{"compound": "Ni9Ga2As", "space_group": "P4/mmm", "method": "r²SCAN", "magnetic moment per formula unit [μB]": 0.00}
{"compound": "SrNiIr", "space_group": "Imma", "method": "r²SCAN+rVV10", "magnetic moment per formula unit [μB]": 0.31}
{"compound": "V2Fe3Al", "space_group": "P4/mmm", "method": "r²SCAN", "remark": "doubtful; other calculations of this phase find no net moment", "magnetic moment per formula unit [μB]": 0.83}
{"compound": "Rb4MnO3", "space_group": "P-1", "method": "PBE+U", "magnetic moment per formula unit [μB]": 0.00}
{"compound": "W2Si", "space_group": "I4/mcm", "method": "r²SCAN", "magnetic moment per formula unit [μB]": 0.00}
{"compound": "MnAlSi2", "space_group": "C2/m", "method": "r²SCAN", "remark": "the magnetic order is undecided", "magnetic moment per formula unit [μB]": 1.8}
{"compound": "Fe5Si7", "space_group": "I4mm", "method": "GGA-PBEsol", "remark": "another spin order may be lower", "magnetic moment per formula unit [μB]": 1.89}
{"compound": "SrPbTi2O6", "space_group": "I4mm", "method": "r²SCAN+rVV10", "magnetic moment per formula unit [μB]": 0.00}
{"compound": "BeMn2S2Se", "space_group": "P3m1", "method": "r²SCAN", "remark": "not the ground state", "magnetic moment per formula unit [μB]": 10.00}
{"compound": "Mg4Te3Se", "space_group": "P-4m2", "method": "r²SCAN", "magnetic moment per formula unit [μB]": 0.00}
{"compound": "Sr7Ti9P4O16", "space_group": "Amm2", "method": "r²SCAN", "magnetic moment per formula unit [μB]": 0.00}
{"compound": "Cu2CoGeSe4", "space_group": "I-42m", "method": "SCAN+rVV10", "magnetic moment per formula unit [μB]": 0.00}
{"compound": "KCuF4", "space_group": "P4/mbm", "method": "r²SCAN+rVV10", "magnetic moment per formula unit [μB]": 0.00}
{"compound": "La4In4O11", "space_group": "P1", "method": "r²SCAN", "magnetic moment per formula unit [μB]": 0.00}
{"compound": "KBi", "space_group": "P21/c", "method": "r²SCAN", "magnetic moment per formula unit [μB]": 0.00}
{"compound": "Sr3MgFe2O6", "space_group": "P4/mmm", "method": "GGA-PBE", "remark": "another spin order may be lower", "magnetic moment per formula unit [μB]": 6.50}
{"compound": "HgO", "space_group": "Cmcm", "method": "r²SCAN+rVV10", "magnetic moment per formula unit [μB]": 0.00}
{"compound": "keatite SiO2", "method": "r²SCAN", "magnetic moment per formula unit [μB]": 0.00}
{"compound": "Mg30ZnCoO32", "space_group": "P4/mmm", "method": "r²SCAN+U", "magnetic moment per formula unit [μB]": 3.00}
{"compound": "TbGaO3", "space_group": "Pnma", "method": "r²SCAN+U", "remark": "4f moments left out", "magnetic moment per formula unit [μB]": 0.00}
{"compound": "Tb3Ni2Ga9", "space_group": "Immm", "method": "r²SCAN", "remark": "4f moments left out", "magnetic moment per formula unit [μB]": 0.00}
{"compound": "EuOs4B4", "space_group": "P42/n", "method": "PBE+U", "magnetic moment per formula unit [μB]": 6.5}
{"compound": "LaGaSb2", "space_group": "C2221", "method": "r²SCAN+rVV10", "magnetic moment per formula unit [μB]": 0.00}
{"compound": "RbWO2F2", "space_group": "P4/mmm", "method": "r²SCAN+rVV10", "remark": "the magnetic order is undecided", "magnetic moment per formula unit [μB]": 0.83}
{"compound": "ZnIn2SnN4", "space_group": "Pmn21", "method": "r²SCAN", "magnetic moment per formula unit [μB]": 0.00}
{"compound": "Cu4Be", "space_group": "I4/mmm", "method": "r²SCAN", "magnetic moment per formula unit [μB]": 0.00}
{"compound": "Ba2Ag2NiO2S2", "space_group": "I4/mmm", "method": "r²SCAN", "magnetic moment per formula unit [μB]": 0.00}
{"compound": "Y3Ga5", "space_group": "Cmcm", "method": "GGA-PBE", "magnetic moment per formula unit [μB]": 0.00}
{"compound": "Cs2TeO4", "space_group": "Pnma", "method": "r²SCANh", "magnetic moment per formula unit [μB]": 0.00}
{"compound": "Sc2Be2P", "space_group": "R-3m", "method": "r²SCAN", "magnetic moment per formula unit [μB]": 0.00}
{"compound": "full-Heusler MnFe2Si", "method": "r²SCAN", "remark": "other calculations of this phase find no net moment", "magnetic moment per formula unit [μB]": 3.0}
{"compound": "Fe3Zn5", "space_group": "Cmmm", "method": "r²SCAN", "magnetic moment per formula unit [μB]": 7.3}